formula & symmetry & method & remark & magnetic moment [μB/formula unit] \\
\hline
trigonal Bi$_{2}$MnO$_{6}$ & P$\bar{3}$1m & r2SCAN+SOC & not the ground state & 2.91 \\
cubic Hg$_{4}$Se$_{3}$IF & P$\bar{4}$3m & r2SCAN+rVV10 & - & 0.00 \\
monoclinic Cu$_{2}$Na$_{2}$F$_{5}$ & C2/m & r2SCAN meta-GGA & - & 0.00 \\
orthorhombic TiO$_{5}$S & P2$_{1}$2$_{1}$2$_{1}$ & r2SCAN meta-GGA & - & 0.00 \\
CaIrO3 & Cmcm & revPBE & in its own antiferromagnetic order & 0.00 \\
V2Si4O11 & P-1 & HSE06 hybrid DFT & - & 4.00 \\
FeRu(PO4)2 & C2/m & r2SCAN+U & - & 0.00 \\
V6O13 & C2/m & vdW-DF2 & - & 4.00 \\
tetragonal Sn$_{4}$NiMn & I422 & BEEF-vdW & another spin order may be lower & 2.58 \\
hexagonal IrSc$_{2}$SrO$_{6}$ & P6$_{3}$/m & r2SCAN meta-GGA & the magnetic order is undecided & 0.00 \\
monoclinic Zn$_{5}$Mn$_{2}$ & C2/c & r2SCAN meta-GGA & not the ground state & 7.56 \\
monoclinic CoCuBaF$_{6}$ & C2 & HISS & other calculations of this phase find no net moment & 4.00 \\